We ran r2SCAN+rVV10 on Fr2KInBi2 in Ibam and found that its centroid of the occupied Bi 6s PDOS (E_VBM = 0) is -9.92 eV, its Bi 6p electron count per atom (filled states) is 4.1 and its centroid of the occupied Bi 6p PDOS (E_VBM = 0) is -1.05 eV.
When Th2Se3 in Pnma is calculated with HSE06, the calculated E_gap is 0.0 eV.
We ran r2SCAN on Ba3Ir2H12 in P-3m1 and found that its convex hull distance ΔE_hull is 0.0 meV per atom, its cohesive energy is 3.52 eV per atom, its volumetric mass density is 5.81 g/cm3 and its energy of formation including the spin-orbit interaction is -0.674 eV per atom.
When TiGaSb in P4/nmm is calculated with r2SCAN, the magnetic moment per atom is 0.2 μB/atom.
When ScFe2Si2 in Pbcm is calculated with r2SCAN, the Sc-projected mean phonon frequency is 239 cm-1, the Fe-projected mean phonon frequency is 235 cm-1 and the Si-projected mean phonon frequency is 328 cm-1.
When Fr5Br4Cl in Immm is calculated with r2SCAN+rVV10, the convex hull distance ΔE_hull is 56 meV per atom, the volumetric mass density is 5.00 g/cm3 and the energy of formation including the spin-orbit interaction is -1.992 eV per atom.
When In2BiTe in R-3m is calculated with r2SCAN+rVV10, the volume-normalized absorption cross section of a small nanosphere in water (400–700 nm) is 12 μm²/μm³ and the volume-normalized absorption cross section of a small nanosphere in water (700–1350 nm) is 5.6 μm²/μm³.
We ran r2SCAN on Sr2NiRh3Sb4 in P-4m2 and found that its Ni 3d electron count per atom (filled states) is 9.0, its Ni 3d-band center vs. EF (occupied states) is -1.61 eV, its Rh 4d electron count per atom (filled states) is 8.6, its Rh 4d-band center vs. EF (occupied states) is -2.53 eV, its Sb 5s electron count per atom (filled states) is 1.6 and its Sb 5s-band center vs. EF (occupied states) is -10.04 eV.